DFT results

At the r2SCAN+rVV10 level, Ag7SbTe6 (R3) shows a shear modulus of 11.3 GPa, a Young's modulus of 31.1 GPa, a Poisson ratio of 0.37, a density of 7.45 g/cm³, a hydrostatic bulk modulus of 40.7 GPa and a universal anisotropy index of 5.0.